Computed values

[r2SCAN] monoclinic Na15Sc7Ir8O30(310) in C2/m: surface energy = 1.30 J/m²
[r²SCAN+rVV10] Al28.8La11.2O60 glass (remark: a learned potential made the glass): Cahill-Pohl minimum thermal conductivity at 300 K = 1.1 W/(m K), Cahill-Pohl minimum thermal conductivity at high temperature = 1.3 W/(m K), longitudinal speed of sound = 6.00 km/s, transverse speed of sound = 3.30 km/s
[r²SCAN+U] Ag2NiMnO4 in P2/m: lowest optical vibration at Γ = 81 cm⁻¹
[r²SCAN + SOC] tetragonal Ga2SiS in I-42d: undoped Seebeck coefficient (a, 900 K) = -316 μV/K, undoped Seebeck coefficient (c, 900 K) = -434 μV/K
[r²SCAN+rVV10] orthorhombic In2BiSb in Cmmm: volume = 38.3 Å³ per atom
[r2SCAN] 10H-zinc monosulfide(10-10), terminated by Zn3S3 over Zn4S4: filled surface states above valence top = 1.77 eV, tensile surface stress averaged over directions = -0.1 N/m
[r2SCAN] delta′-dititanium nitride(110) in I41/amd, terminated by Ti2N over Ti2N: outer atoms move out from slab middle (Ti) = -0.04 Å, outer atoms move out from slab middle (N) = -0.07 Å
[r²SCAN+rVV10] monoclinic Cs2Ag2UTe4 in C2/m: field gradient Vzz (Cs) = -4.85 ×10²¹ V/m², field gradient's asymmetry (Cs) = 0.06, quadrupole coupling size (Cs) = 0.402 MHz, highest NQR line (Cs) = 0.086 MHz, field gradient Vzz (Ag) = -1.13 ×10²¹ V/m², field gradient's asymmetry (Ag) = 0.31